CaMg2Pd3 (P4/mmm) / r2SCAN / real part of the dielectric constant at a wavelength of 633 nm -9.5 / imaginary permittivity ε″ at 633 nm 9.5
tetragonal Zr3Pt5 (P4/mmm, No. 123) / PBEsol / N(E) within ~0.4 eV of EF 0.461 states/eV per atom
monoclinic CdGeAsP (Cc, No. 9) / r2SCAN (remark: signs depend on the cell's orientation) / piezoelectric constant d31 1.5 pC/N / piezoelectric constant d32 -1.5 pC/N / piezoelectric constant d33 0.0 pC/N / piezoelectric constant d35 0.1 pC/N
monoclinic scandium orthovanadate (P2/c, No. 13) / r2SCAN / mean Bader atomic volume of scandium 8.3 Å³ / mean Bader atomic volume of vanadium 6.3 Å³ / mean Bader atomic volume of oxygen 11.6 Å³
tetragonal SrCaPd5Ge2 (P4/mmm, No. 123) / r2SCAN / mean Bader atomic volume of strontium 15.7 Å³ / mean Bader atomic volume of calcium 13.7 Å³ / mean Bader atomic volume of palladium 20.7 Å³ / mean Bader atomic volume of germanium 17.9 Å³
BiAlO3/NaSbO3 (substrate: NaSbO3(001)) / a dielectric-dependent hybrid with spin–orbit coupling (remark: this method failed a lab check: barrier for electrons) / conduction band offset (NaSbO3 relative to BiAlO3) -0.592 eV
glassy SiON (35.2 at.% Si, 53.8 at.% O and 11 at.% N) / r2SCAN+rVV10 (remark: a learned potential made the glass; the cells have voids; this method failed its lab check; its conductivities tend to be low) / Allen-Feldman thermal conductivity at 600 K 1.23 W/m-K
tetragonal Ti4CoCu3 (I4mm, No. 107), (001)-plane biaxial strain: -1.6% / PBEsol / N(E) within ~0.2 eV of EF 0.782 states/eV per atom / strain energy per atom 3.192 meV atom⁻¹ / direction-averaged in-plane stress σip (positive for tension) -2.351 GPa
Li2MnGeSe4 (Pmn21) / r2SCAN / effective mass of holes in the c direction 1.5 m₀ / m*h,b 2.5 m₀ / mh* (∥ a) 3.3 m₀
tetragonal ditantalum silicide (P4/nmm, No. 129) / WC / N(E) within ~0.2 eV of EF 0.495 states/eV per atom
orthorhombic yttrium orthochromite / r2SCAN+U / ΔHf -3.2 eV atom⁻¹
tetragonal CaMnIn5 (P4/mmm, No. 123) / r2SCAN / density of states at the Fermi level 0.41 per eV per atom